| Formula | Symmetry | Theory | Energy width ΔE of the hyperbolic window [eV] | Average imaginary part of the interband relative permittivity (800–2500 nm) |
|---|---|---|---|---|
| orthorhombic ScAg3In | Cmcm | DFT (r2SCAN) | 0.00 | 32 |
| tetragonal LaYAg | I4mm | DFT (r2SCAN) | 0.00 | 29 |
| trigonal Zn4Ga7Al | P-3m1 | DFT (r2SCAN) | 0.00 | 55 |
| tetragonal Y2Pt3Al4Ge | P-4m2 | DFT (r2SCAN) | 0.00 | 36 |
| Hf4ZnC2Bi | P-6m2 | DFT (r2SCAN) | 0.00 | 38 |
| rhombohedral Ca3Pd7Cu2 | R-3m | DFT (r2SCAN) | 0.00 | 36 |
| orthorhombic BaSrMg6 | Amm2 | DFT (r2SCAN) | 0.00 | 40 |
| tetragonal ScGa2Ge | P4/mmm | DFT (r2SCAN) | 0.00 | 56 |
| LaNiGe2 | Cmmm | DFT (r2SCAN) | 0.00 | 29 |